r2SCAN predicts that Sn₄PtRh₃ (#6) has a reflectance (450 nm) of 48 %, a reflectance (550 nm) of 54 %, a reflectance (633 nm) of 57 % and a reflectance (650 nm) of 57 %. r2SCAN gives BiRhSb (#14) a reflectance (450 nm) of 57 %, a reflectance (550 nm) of 56 %, a reflectance (633 nm) of 53 % and a reflectance (650 nm) of 53 %. r2SCAN predicts that Zr8Sb (I4/mmm) has a reflectance (450 nm) of 53 %, a reflectance (550 nm) of 56 %, a reflectance (633 nm) of 59 % and a reflectance (650 nm) of 60 %. r2SCAN predicts that Ca2RhAgC (P4/mmm) has a reflectance (450 nm) of 48 %, a reflectance (550 nm) of 44 %, a reflectance (633 nm) of 47 % and a reflectance (650 nm) of 48 %. r2SCAN predicts that Ru₂CaSrGe₂ (#99) has a reflectance (450 nm) of 38 %, a reflectance (550 nm) of 42 %, a reflectance (633 nm) of 42 % and a reflectance (650 nm) of 42 %. r2SCAN gives Sn₄AgMg₃Ba₂ (#115) a reflectance (450 nm) of 53 %, a reflectance (550 nm) of 46 %, a reflectance (633 nm) of 40 % and a reflectance (650 nm) of 40 %. r2SCAN gives SnZn₅Ag₇ (#44) a reflectance (450 nm) of 76 %, a reflectance (550 nm) of 76 %, a reflectance (633 nm) of 76 % and a reflectance (650 nm) of 75 %. r2SCAN predicts that SrLaZn2 (P4/mmm) has a reflectance (450 nm) of 54 %, a reflectance (550 nm) of 65 %, a reflectance (633 nm) of 60 % and a reflectance (650 nm) of 61 %. r2SCAN predicts that Ru₃Sc₅ (#123) has a reflectance (450 nm) of 41 %, a reflectance (550 nm) of 45 %, a reflectance (633 nm) of 51 % and a reflectance (650 nm) of 53 %. r2SCAN gives SnIn₃Ag₄Ba₂ (#115) a reflectance (450 nm) of 51 %, a reflectance (550 nm) of 66 %, a reflectance (633 nm) of 67 % and a reflectance (650 nm) of 68 %. r2SCAN gives Ir₃MgY₂Si₄ (#115) a reflectance (450 nm) of 38 %, a reflectance (550 nm) of 48 %, a reflectance (633 nm) of 54 % and a reflectance (650 nm) of 55 %. r2SCAN gives Ba3In4Ge2 (C2/m) a reflectance (450 nm) of 44 %, a reflectance (550 nm) of 43 %, a reflectance (633 nm) of 46 % and a reflectance (650 nm) of 46 %. r2SCAN gives CuIrLaCa (#38) a reflectance (450 nm) of 42 %, a reflectance (550 nm) of 53 %, a reflectance (633 nm) of 53 % and a reflectance (650 nm) of 52 %. r2SCAN predicts that Ru2GaB2 (I4/mmm) has a reflectance (450 nm) of 44 %, a reflectance (550 nm) of 44 %, a reflectance (633 nm) of 37 % and a reflectance (650 nm) of 36 %. r2SCAN predicts that Au₂Mg₂Ca₃P₄ (#164) has a reflectance (450 nm) of 36 %, a reflectance (550 nm) of 39 %, a reflectance (633 nm) of 34 % and a reflectance (650 nm) of 33 %. r2SCAN gives BaAu2Al (Pnma) a reflectance (450 nm) of 50 %, a reflectance (550 nm) of 58 %, a reflectance (633 nm) of 57 % and a reflectance (650 nm) of 59 %.